Computed values

Compound & Symmetry & System & Theory & Remark & Result \\
\hline
Ba₂Zr₃O₈ & C2/m & neutral point defect Liᵢ, periodic cell with 26 atoms & DFT (r2SCAN) & doubtful: the moment doesn't fit the electron count, so bands are partly filled on this k-mesh & net spin moment of the cell 0.557 μB; largest spin moment on one atom 0.072 μB \\
Y₃Ga₅Al₆ & Pmmn & - & DFT (r2SCAN) & - & electrons per atom (filled shells, Al 3p) 2.0; band centre from the Fermi level (filled shells, Al 3p) -4.26 eV \\
FeAlGe & I4mm & - & r2SCAN, from the optical spectrum & - & plasma energy of the free electrons 3.12 eV \\
CuCN2 & Cmcm & (100) surface, 5.9 Å film & MS0 & doubtful: it includes the strain energy of another functional's geometry & surface energy 0.2 J/m2 \\
V₅Se₈ & C2/m & - & DFT (r2SCAN) & - & electrons per atom (filled shells, V 3d) 3.7; band centre from the Fermi level (filled shells, V 3d) -2.14 eV; electrons per atom (filled shells, Se 4p) 4.5; band centre from the Fermi level (filled shells, Se 4p) -3.33 eV \\
(1 1 0) SmCu₄Ag surface & F4̄3m & SmCu₂Ag-terminated, with 2 Cu beneath & DFT (r2SCAN) & - & work function 3.1 eV \\
TiAuB & Cmcm & - & PET-OMAD-S (machine-learned potential) & - & lowest optical phonon at the zone centre (negative if imaginary) 110.7 cm⁻¹ \\
BeP₂ & C2/c & - & hybrid DFT (HSE06) & - & formation energy -0.4 eV/atom \\